Simulation summary

Task: estimate the r²SCAN with HSE06 band edges result for C incorporated on the As sublattice (C$_{\mathrm{As}}$) in monoclinic AuGeAs (C2) (at the defect's most favorable μ limit).
Answer: charge-state 0 formation energy (E$_F$ at the VB maximum) 3.32 eV and charge-state -1 formation energy (E$_F$ at the VB maximum) 3.33 eV

Task: estimate the r²SCAN with HSE06 band edges result for a Ge monovacancy (V$_{\mathrm{Ge}}$) in orthorhombic Y$_4$GeO$_8$ (Pnma) (at the defect's most favorable μ limit).
Answer: charge-state +2 formation energy (E$_F$ at the VB maximum) 3.07 eV, charge-state +1 formation energy (E$_F$ at the VB maximum) 3.61 eV, charge-state 0 formation energy (E$_F$ at the VB maximum) 4.42 eV, charge-state -1 formation energy (E$_F$ at the VB maximum) 6.25 eV, charge-state -2 formation energy (E$_F$ at the VB maximum) 7.59 eV and charge-state -3 formation energy (E$_F$ at the VB maximum) 9.94 eV

Task: estimate the r²SCAN+rVV10 with HSE06 band edges result for O incorporated on the Cl sublattice (O$_{\mathrm{Cl}}$) in monoclinic ICl$_3$ (P2$_1$/c) (Wyckoff position 4e at (0.25, 0.75, 0.3), chemical potentials fixed by the host's decomposition products).
Answer: charge-state +1 formation energy (E$_F$ at the VB maximum) 1.30 eV, charge-state 0 formation energy (E$_F$ at the VB maximum) 1.79 eV and charge-state -1 formation energy (E$_F$ at the VB maximum) 3.37 eV

Q: What does r²SCAN with HSE06 band edges give for a B monovacancy (V$_{\mathrm{B}}$) in rhombohedral ScIn(BO$_3$)$_2$ (R$\bar{3}$) (at the defect's most favorable μ limit)?
A: The charge-state +3 formation energy (E$_F$ at the VB maximum) is 1.47 eV, the charge-state +2 formation energy (E$_F$ at the VB maximum) is 1.31 eV, the charge-state +1 formation energy (E$_F$ at the VB maximum) is 2.52 eV, the charge-state 0 formation energy (E$_F$ at the VB maximum) is 5.15 eV, the charge-state -1 formation energy (E$_F$ at the VB maximum) is 7.54 eV and the charge-state -2 formation energy (E$_F$ at the VB maximum) is 10.29 eV.

Q: What does r²SCAN with HSE06 band edges give for N incorporated on the O sublattice (N$_{\mathrm{O}}$) in triclinic Y$_4$Zr$_3$O$_{12}$ (P$\bar{1}$) (2i site at (0.17, 0.43, 0.57), under the growth conditions most favorable for the defect)?
A: The charge-state +3 formation energy (E$_F$ at the VB maximum) is -3.41 eV, the charge-state +2 formation energy (E$_F$ at the VB maximum) is -1.99 eV, the charge-state 0 formation energy (E$_F$ at the VB maximum) is 2.28 eV and the charge-state -1 formation energy (E$_F$ at the VB maximum) is 4.32 eV.

Task: estimate the r²SCAN with HSE06 band edges result for a Pb monovacancy (V$_{\mathrm{Pb}}$) in rhombohedral Pb$_2$ZrTiO$_6$ (R3m) (3a (0, 0, 0), allowed μ$_i$ giving the lowest defect ΔH$_f$) (remark: further charges may be stable).
Answer: charge-state +2 formation energy (E$_F$ at the VB maximum) 2.29 eV, charge-state 0 formation energy (E$_F$ at the VB maximum) 3.58 eV and charge-state -2 formation energy (E$_F$ at the VB maximum) 4.05 eV

Q: What does r²SCAN with HSE06 band edges give for Cl in an interstitial position (Cl$_{\mathrm{i}}$) in diamond cubic Si (at the defect's most favorable μ limit)?
A: The charge-state +1 formation energy (E$_F$ at the VB maximum) is 3.12 eV and the charge-state 0 formation energy (E$_F$ at the VB maximum) is 4.24 eV.

Task: estimate the r²SCAN+rVV10 with HSE06 band edges result for interstitial H in Sr3ScP3 (P21/c) (in the growth that favours it most).
Answer: charge-state +1 formation energy (E$_F$ at the VB maximum) 0.04 eV and charge-state -1 formation energy (E$_F$ at the VB maximum) 2.68 eV

Task: estimate the r²SCAN with HSE06 band edges result for antisite Mg on the Zn sublattice (Mg$_{\mathrm{Zn}}$) in tetragonal Mg$_2$CdZnS$_4$ (I$\bar{4}$2m) (at the defect's most favorable μ limit).
Answer: charge-state +2 formation energy (E$_F$ at the VB maximum) 0.28 eV and charge-state 0 formation energy (E$_F$ at the VB maximum) 0.00 eV

Q: What does r²SCAN with HSE06 band edges give for Al incorporated on the Ti sublattice (Al$_{\mathrm{Ti}}$) in orthorhombic In$_2$TiO$_5$ (Pnma) (at the defect's most favorable μ limit) (remark: further charges may be stable)?
A: The charge-state -1 formation energy (E$_F$ at the VB maximum) is 2.77 eV.

Task: estimate the r²SCAN with HSE06 band edges result for an O self-interstitial (O$_{\mathrm{i}}$) in orthorhombic MgTa$_2$O$_6$ (Pbcn) (at the defect's most favorable μ limit).
Answer: charge-state +4 formation energy (E$_F$ at the VB maximum) 0.44 eV, charge-state +3 formation energy (E$_F$ at the VB maximum) -0.10 eV, charge-state +1 formation energy (E$_F$ at the VB maximum) 1.36 eV, charge-state 0 formation energy (E$_F$ at the VB maximum) 2.91 eV, charge-state -1 formation energy (E$_F$ at the VB maximum) 6.79 eV and charge-state -2 formation energy (E$_F$ at the VB maximum) 8.98 eV

Q: What does r²SCAN with HSE06 band edges give for F incorporated on the Te sublattice (F$_{\mathrm{Te}}$) in monoclinic CuAlTeSe (Cc) (at the defect's most favorable μ limit) (remark: further charges may be stable)?
A: The charge-state +1 formation energy (E$_F$ at the VB maximum) is 1.40 eV and the charge-state -1 formation energy (E$_F$ at the VB maximum) is 4.19 eV.

Q: What does r²SCAN+rVV10 with HSE06 band edges give for H in an interstitial position (H$_{\mathrm{i}}$) in trigonal CaMg$_2$Bi$_2$ (P$\bar{3}$m1) (at the defect's most favorable μ limit) (remark: further charges may be stable)?
A: The charge-state +1 formation energy (E$_F$ at the VB maximum) is 1.76 eV and the charge-state -1 formation energy (E$_F$ at the VB maximum) is 1.95 eV.

Q: What does r²SCAN with HSE06 band edges give for antisite Sc on the Ca sublattice (Sc$_{\mathrm{Ca}}$) in orthorhombic CaSc$_2$S$_4$ (Pnma) (at the defect's most favorable μ limit)?
A: The charge-state +1 formation energy (E$_F$ at the VB maximum) is -0.96 eV, the charge-state 0 formation energy (E$_F$ at the VB maximum) is 0.97 eV and the charge-state -1 formation energy (E$_F$ at the VB maximum) is 3.79 eV.

Q: What does r²SCAN with HSE06 band edges give for Li on Zn's site in Li2ZnSnSe4 (Pc) (in the growth that favours it most)?
A: The charge-state +1 formation energy (E$_F$ at the VB maximum) is 0.52 eV, the charge-state 0 formation energy (E$_F$ at the VB maximum) is 0.84 eV and the charge-state -1 formation energy (E$_F$ at the VB maximum) is 1.38 eV.

Task: estimate the r²SCAN+rVV10 with HSE06 band edges result for Pb incorporated on the Bi sublattice (Pb$_{\mathrm{Bi}}$) in rhombohedral Bi$_6$WO$_{12}$ (R$\bar{3}$) (at the defect's most favorable μ limit).
Answer: charge-state +1 formation energy (E$_F$ at the VB maximum) -0.30 eV, charge-state 0 formation energy (E$_F$ at the VB maximum) 0.98 eV and charge-state -1 formation energy (E$_F$ at the VB maximum) 1.73 eV

Task: estimate the r²SCAN with HSE06 band edges result for O on F's site in SrZnAsF (P4/nmm) (in the growth that favours it most).
Answer: charge-state -1 formation energy (E$_F$ at the VB maximum) 0.56 eV

Q: What does r²SCAN with HSE06 band edges give for a La monovacancy (V$_{\mathrm{La}}$) in hexagonal LaSeF (P6$_3$/mmc) (at the defect's most favorable μ limit)?
A: The charge-state +3 formation energy (E$_F$ at the VB maximum) is 3.39 eV, the charge-state +2 formation energy (E$_F$ at the VB maximum) is 2.74 eV, the charge-state +1 formation energy (E$_F$ at the VB maximum) is 2.84 eV, the charge-state 0 formation energy (E$_F$ at the VB maximum) is 4.46 eV, the charge-state -1 formation energy (E$_F$ at the VB maximum) is 5.31 eV and the charge-state -3 formation energy (E$_F$ at the VB maximum) is 6.75 eV.

Task: estimate the r²SCAN with HSE06 band edges result for interstitial H in TbErAg2Se4 (Cmm2) (in the growth that favours it most) (remark: further charges may be stable).
Answer: charge-state +1 formation energy (E$_F$ at the VB maximum) 1.06 eV and charge-state -1 formation energy (E$_F$ at the VB maximum) 3.17 eV

Task: estimate the r²SCAN with HSE06 band edges result for Si incorporated on the B sublattice (Si$_{\mathrm{B}}$) in orthorhombic Tm$_3$B$_5$O$_{12}$ (Pmna) (Wyck. 4h, x/a = 0, y/b = 0.46, z/c = 0.85, allowed chemical potentials that minimize the defect's E$_f$).
Answer: charge-state +1 formation energy (E$_F$ at the VB maximum) -3.45 eV and charge-state -1 formation energy (E$_F$ at the VB maximum) 9.27 eV

Q: What does r²SCAN with HSE06 band edges give for C substituting for P (C_P) in filled skutterudite CeFe4P12 (Im-3, No. 204) (in the growth environment that most promotes this defect) (remark: further charges may be stable)?
A: The charge-state -1 formation energy (E$_F$ at the VB maximum) is 3.76 eV.

Q: What does r²SCAN+rVV10 with HSE06 band edges give for O on Se's site in InGeSe (R-3m) (in the growth that favours it most)?
A: The charge-state 0 formation energy (E$_F$ at the VB maximum) is 0.79 eV.

Task: estimate the r²SCAN+rVV10 with HSE06 band edges result for Co incorporated on the Pb sublattice (Co$_{\mathrm{Pb}}$) in altaite (PbTe) (at the defect's most favorable μ limit).
Answer: charge-state +3 formation energy (E$_F$ at the VB maximum) 2.07 eV, charge-state +2 formation energy (E$_F$ at the VB maximum) 1.61 eV, charge-state +1 formation energy (E$_F$ at the VB maximum) 1.53 eV, charge-state 0 formation energy (E$_F$ at the VB maximum) 1.10 eV, charge-state -1 formation energy (E$_F$ at the VB maximum) 1.93 eV and charge-state -2 formation energy (E$_F$ at the VB maximum) 3.22 eV

Task: estimate the r²SCAN+rVV10 with HSE06 band edges result for a Se monovacancy (V$_{\mathrm{Se}}$) in monoclinic ScSbSe$_3$ (P2$_1$/m) (2e site at (0.4, 0.25, 0.16), most favorable growth conditions for the defect) (remark: further charges may be stable).
Answer: charge-state 0 formation energy (E$_F$ at the VB maximum) 1.75 eV

Task: estimate the r²SCAN with HSE06 band edges result for a N monovacancy (V$_{\mathrm{N}}$) in orthorhombic Mg$_2$SnGeN$_4$ (Pmn2$_1$) (2a position, fractional coordinates 0, 0.36, 0.11, equilibrated with the crystal's decomposition phases).
Answer: charge-state +3 formation energy (E$_F$ at the VB maximum) -0.63 eV, charge-state +2 formation energy (E$_F$ at the VB maximum) -0.32 eV, charge-state +1 formation energy (E$_F$ at the VB maximum) 0.00 eV, charge-state 0 formation energy (E$_F$ at the VB maximum) 2.37 eV and charge-state -1 formation energy (E$_F$ at the VB maximum) 5.25 eV

Q: What does r²SCAN+rVV10 with HSE06 band edges give for Sb incorporated on the Sn sublattice (Sb$_{\mathrm{Sn}}$) in monoclinic BiSnBS$_4$ (P2$_1$) (at the defect's most favorable μ limit)?
A: The charge-state +1 formation energy (E$_F$ at the VB maximum) is -0.61 eV and the charge-state -1 formation energy (E$_F$ at the VB maximum) is 2.37 eV.

Q: What does r²SCAN with HSE06 band edges give for antisite Mg on the Ni sublattice (Mg$_{\mathrm{Ni}}$) in rhombohedral La$_2$MgNiO$_6$ (R$\bar{3}$) (at the defect's most favorable μ limit) (remark: further charges may be stable)?
A: The charge-state 0 formation energy (E$_F$ at the VB maximum) is 3.31 eV, the charge-state -1 formation energy (E$_F$ at the VB maximum) is 3.64 eV and the charge-state -2 formation energy (E$_F$ at the VB maximum) is 4.66 eV.

Q: What does r²SCAN with HSE06 band edges give for Sn incorporated on the In sublattice (Sn$_{\mathrm{In}}$) in orthorhombic InVO$_4$ (Cmcm) (at the defect's most favorable μ limit)?
A: The charge-state +1 formation energy (E$_F$ at the VB maximum) is -2.67 eV, the charge-state 0 formation energy (E$_F$ at the VB maximum) is 1.14 eV and the charge-state -1 formation energy (E$_F$ at the VB maximum) is 5.04 eV.

Q: What does r²SCAN with HSE06 band edges give for Al on Y's site in YAl3N4 (Cm) (in the growth that favours it most) (remark: Its formation energy is below zero at every Fermi level, so either the crystal takes up this defect in bulk, or a competing phase that would limit it isn't listed)?
A: The charge-state +2 formation energy (E$_F$ at the VB maximum) is -2.62 eV, the charge-state +1 formation energy (E$_F$ at the VB maximum) is -2.63 eV and the charge-state 0 formation energy (E$_F$ at the VB maximum) is -2.12 eV.

Q: What does r²SCAN+rVV10 with HSE06 band edges give for antisite Si on the Mg sublattice (Si_Mg) in Cu2MgSiTe4 (I-42m) (in the growth environment that most promotes this defect) (remark: further charges may be stable)?
A: The charge-state +2 formation energy (E$_F$ at the VB maximum) is 0.42 eV, the charge-state +1 formation energy (E$_F$ at the VB maximum) is 0.81 eV, the charge-state 0 formation energy (E$_F$ at the VB maximum) is 1.46 eV and the charge-state -2 formation energy (E$_F$ at the VB maximum) is 4.50 eV.

Q: What does r²SCAN with HSE06 band edges give for C incorporated on the O sublattice (C$_{\mathrm{O}}$) in tetragonal PdTiO$_4$ (I4$_1$md) (8b site (0, 0.31, 0.99), in equilibrium with the compound's decomposition products) (remark: further charges may be stable)?
A: The charge-state 0 formation energy (E$_F$ at the VB maximum) is 8.30 eV.

Q: What does r²SCAN with HSE06 band edges give for a N self-interstitial (N$_{\mathrm{i}}$) in zinc-blende GaN (at the defect's most favorable μ limit)?
A: The charge-state +3 formation energy (E$_F$ at the VB maximum) is 4.08 eV, the charge-state +2 formation energy (E$_F$ at the VB maximum) is 3.74 eV, the charge-state +1 formation energy (E$_F$ at the VB maximum) is 4.09 eV, the charge-state 0 formation energy (E$_F$ at the VB maximum) is 6.44 eV and the charge-state -1 formation energy (E$_F$ at the VB maximum) is 9.01 eV.